First-principles data

| crystal | space group | system | functional | depairing critical current density in the clean limit [MA/cm²] |
|---|---|---|---|---|
| Ba3Au4Al4 | Immm | spin-orbit: if heavy | derived from Eliashberg theory (on r2SCAN's linear response, with PBEsol's spin-orbit correction) | 7 |